## orthorhombic BrClCr2Te2 (space group Pmm2)
r2SCAN+rVV10 results
net moment: 6.16 μB/formula unit

## monoclinic neodymium copper sulfide NdCuS2 (space group P21/c)
DFT-PBE results
remark: 4f moments left out
total spin moment: 0.00 μB/formula unit

## monoclinic copper chromium fluoride CuCrF5 (space group C2/c)
r2SCAN+U results
net magnetisation per formula unit: 0.00 Bohr magnetons

## orthorhombic hafnium niobium boride Hf3Nb2B6 (space group Cmmm)
DFT (r2SCAN) results
magnetic moment: 0.00 μB per formula unit

## rocksalt holmium monotelluride
r2SCAN+rVV10 results
remark: 4f moments left out
magnetic moment: 0.00 μB per formula unit

## monoclinic rubidium sodium plutonium oxide Rb4NaPu3O8 (space group C2/m)
r2SCAN+U results
total magnetic moment: 13.00 μB per formula unit

## tetragonal zinc sulfide Zn6S5 (space group I-4m2)
DFT (r2SCAN) results
magnetic moment per formula unit: 0.00 μB

## cubic Mn-Co-In compound MnCo2In (space group Fm-3m)
OFR2 results
remark: other calculations of this phase find no net moment
total magnetic moment: 4.50 μB per formula unit

## trigonal Li-Pd-Al compound LiPd3Al6 (space group P-3m1)
DFT (r2SCAN) results
total magnetic moment: 0.00 μB/formula unit

## trigonal Al5GeSe4 (space group P31m)
DFT (r2SCAN) results
magnetic moment: 0.00 μB per formula unit

## KCuHgHfO4 (space group P2/m)
hybrid DFT (HSE06) results
net moment per formula unit: 0.00 μB

## rhombohedral B2BaHfO6 (space group R-3)
r2SCAN0 results
magnetic moment: 0.00 μB/formula unit

## rhombohedral scandium chromium oxide Sc3CrO6 (space group R-3)
r2SCAN+D4 results
remark: in its own antiferromagnetic order
net magnetic moment: 0.00 μB per formula unit

## cubic Ru-Co-Al compound Ru6CoAl (space group Pm-3)
DFT-PBEsol results
remark: doubtful; another spin order may be lower
total magnetic moment: 2.10 μB/formula unit

## W2Mo3Si3 (space group Ibam)
DFT (r2SCAN) results
total magnetic moment: 0.00 μB/formula unit

## hexagonal sodium magnesium silicide Na2MgSi (space group P63/mmc)
DFT (r2SCAN) results
net magnetisation per formula unit: 0.00 Bohr magnetons

## W2FeB2 (space group P4/mbm)
LAK results
remark: other calculations of this phase find no net moment
total spin moment per formula unit: 2.55 μB

## orthorhombic Cs2RuO4 (cesium ruthenate(VI)) (space group Pnma)
DFT (r2SCAN) results
magnetic moment per formula unit: 0.00 μB

## monoclinic sodium calcium manganese telluride NaCa6Mn7Te14 (space group P2/c)
DFT (r2SCAN) results
net magnetic moment: 0.00 μB/formula unit

## hexagonal Se3Si2 (space group P6122)
r2SCAN+rVV10 results
net magnetisation per formula unit: 0.00 Bohr magnetons

## orthorhombic cesium silver hafnium sulfide CsAgHfS3 (space group Cmcm)
hybrid DFT (HSE06) results
magnetic moment per formula unit: 0.00 μB

## RuFe2Pd (space group P4/mmm)
DFT (r2SCAN) results
remark: doubtful
net moment: 0.00 μB/formula unit

## SrVO3 (space group P21/m)
r2SCAN+U results
magnetic moment per formula unit: 1.0 μB

## cubic ReO2 (rhenium(IV) oxide) (space group Fm-3m)
DFT-PBE results
total magnetic moment per formula unit: 1.00 μB